formula, space group, theory, result
ordered HgSe0.125Te0.875, P-4m2, r²SCAN, unit cell volume (16 atoms) 555.7 Å³
gallium antimonide (GaSb), -, r2SCAN+rVV10, unit cell volume 227.4 Å³; number of atoms in the cell 8; volume per atom 28.42 Å³
ZrNaO3, C2/m, r2SCAN+D3(BJ), unit cell volume (20 atoms) 262.7 Å³; volume per atom 13.14 Å³
Nb2NPO, P2/m, PET-OMAD-S (machine-learned potential), unit cell volume (5 atoms) 86.17 Å³
In2Al3As2Sb3, R3m, SevenNet-0 (machine-learned potential), unit-cell volume (hexagonal axes) 900.6 Å³; number of formula units Z 3
SnCr2BaS5, P-1, r²SCAN, unit cell volume 1819 Å³; number of atoms in the cell 72
Li2RuO3, C2/m, r²SCAN, unit cell volume 211.4 Å³; number of formula units Z 4
MnPb2TeO6, Fm-3m, r2SCAN+U, cell volume 531.2 Å³; number of formula units Z 4
elpasolite cesium sodium lanthanum chloride, -, r2SCAN+rVV10, volume of the unit cell 1294 Å³; number of formula units Z 4; volume per atom 32.34 Å³
Ni4LaSi, Cmmm, HSE, unit cell volume (Z = 2) 169.4 Å³; volume per atom 14.11 Å³
ScCd2SbO6, R3, HSE, cell volume V (hexagonal axes) 364.5 Å³; number of formula units Z 3
Sn2Ge3Si7, Cm, GGA-PBEsol, cell volume V (24 atoms) 542.9 Å³; volume per atom 22.62 Å³
K2HgSnSe4, I-42m, HSE, unit cell volume 473.9 Å³; number of formula units Z 2
NbS2Cl2, C2/m, GGA-PBE, cell volume 537.4 Å³; number of atoms in the cell 20
AlPtW2Mo3Ti, Pm, HSE, volume of the conventional unit cell (8 atoms) 122.3 Å³
SnAg3Sb, P2_1/m, HSE, volume of the unit cell (Z = 2) 217.1 Å³
Mg2CdZn2Se5, Imm2, r2SCAN+rVV10, unit cell volume 499.4 Å³; number of formula units Z 2
GeSiO4, C2221, PBE+D3(BJ), cell volume (24 atoms) 321.7 Å³; volume per atom 13.40 Å³
GaZr4N2S, P-6m2, SevenNet-0 (machine-learned potential), unit cell volume (Z = 1) 126.4 Å³
Ca4IrZn, C2/c, MACE-MPA-0 (machine-learned potential), cell volume V 704.5 Å³; number of formula units Z 4
Ag2Y2SeS3, Cm, PET-OMAD-S (machine-learned potential), cell volume V 370.3 Å³; number of formula units Z 2
In3GaPAs3, R3m, GFN1-xTB (tight binding), conventional cell volume (hexagonal axes) 628.8 Å³; number of formula units Z 3
Nb6WC2O5, P3m1, PET-OMAD-S (machine-learned potential), cell volume V 164.8 Å³; number of atoms in the cell 14
WCo2Si3, P-4m2, r²SCAN, conventional cell volume (6 atoms) 80.36 Å³